Simulation summary

tetragonal AlRu₄ [No. 87] was studied in PET-OMat-S (machine-learned potential), where its volume equals 13.9 Å³ per atom.
the Yb₃Ge₅/CdSe (10-10) interface was studied in r2SCAN with HSE06 band edges (remark: this method failed a lab check: a barrier's change between two contacts on one III–V crystal; this method failed a lab check: a barrier's change between two nitrides or other such compounds on Si or Ge), where its Schottky barrier height for electrons equals -0.359 eV and its Schottky barrier height for holes equals 1.77 eV.